Calculated properties

BaSm2PtO5 [P4/mbm, no. 127], excess electron self-trapped as a small polaron by r²SCAN => trapping energy 0.79 eV, level position below the CBM 1.91 eV, strain energy of the distorted lattice 1.12 eV, hopping energy barrier E_hop 0.46 eV
GaF3 [R-3c, no. 167], small hole polaron by r²SCAN => trapping energy 1.77 eV, trap level above the valence band edge 4.12 eV, strain energy of the distorted lattice 2.35 eV, hopping energy barrier E_hop 0.19 eV
double perovskite Ba2YSbO6 [Fm-3m, no. 225], small hole polaron by r²SCAN => trapping energy 0.37 eV, trap level above the valence band edge 1.51 eV, strain energy of the distorted lattice 1.14 eV
Al2SiO5 [Pnnm], self-trapped hole by r²SCAN => trapping energy 1.17 eV, trap level above the valence band edge 2.72 eV, strain energy of the distorted lattice 1.55 eV
ordered Mg0.25Cd0.75Te [I-42m, no. 121], excess electron self-trapped as a small polaron by r2SCAN+rVV10 (remark: no self-trapped carrier was found) => trapping energy 0.00 eV
ordered In0.25Ga1.75O3 [P-1, no. 2], excess electron self-trapped as a small polaron by r²SCAN (remark: no self-trapped carrier was found) => trapping energy 0.00 eV
KGeO(PO4) [Pna2_1, no. 33], excess electron self-trapped as a small polaron by r²SCAN => trapping energy 0.60 eV, level position below the CBM 2.42 eV, strain energy of the distorted lattice 1.82 eV, hopping energy barrier E_hop 0.60 eV
Cd2GeSiP4 [I-4], self-trapped hole by r²SCAN (remark: no self-trapped carrier was found) => trapping energy 0.00 eV